First-principles data

formula	space group	case	method	energy of cleavage [J/m^2]
PtS2 (platinum(IV) sulfide)	P-3m1	freestanding sheet, thickness 1 layer	PET-OMat-S+D3(BJ) (machine-learned potential)	0.60
GeIn2Te4	R3m	freestanding sheet, N = 2 layers	DFT-LDA	0.28
3R-MoSSe	R3m	sheet, 1 layer	MACE-MPA-0+D3(BJ) (machine-learned potential)	0.55
BiSbSe2Te	R3m	freestanding sheet, thickness 1 layer	PBE+D3(BJ)	0.44